r²SCAN gives Nb4 Zr1 in I4/mmm, #139 a theoretical band gap of 0.00 eV.
LDA predicts that Co6 P4 Zn1 in P$\bar{6}$m2, #187 (remark: doubtful: it includes the strain energy of another functional's geometry) has an energy of formation of -0.64 eV/atom.
HSE gives AlAcCl6 in P21/m a theoretical band gap of 6.34 eV.
evGW0 predicts that N4 Si2 W1 in R3m, #160 has a theoretical band gap of 2.81 eV.
phonons alone in r2SCAN, at 300 K predicts that B3 Mo1 Sc1 in Cmcm, #63 has a mean free path of electrons at 300 K in r2SCAN of 10.9 nm.
r²SCAN predicts that O6 W2 Zn1 in P4$_2$/mnm, #136 has a density of 8.93 g/cm³, an energy above competing phases of 34 meV/atom and a cohesive energy of 5.92 eV/atom.
r²SCAN predicts that CoBe3Zn2 in R-3m has a net moment of 0.00 μB/atom.
r2SCAN+rVV10 gives Lu2CdIn4Sn in I4/mmm a net moment of 0.00 μB/atom.
LDA gives B1 In1 N1 P1 in R3m, #160 an energy of formation of -0.32 eV/atom.
GGA-PBEsol predicts that Cd1 Hg1 S2 in P$\bar{4}$m2, #115 (remark: doubtful) has a mean linear thermal expansion coefficient at 300 K of 3.012 10⁻⁶/K.
DD-r2SCANH with spin-orbit coupling gives lanthanum nitride in Pnma, #62 a theoretical band gap of 0.70 eV.
r2SCAN+U predicts that Na3MnRhO3F2 in P3m1 has a net moment of 0.00 μB/atom.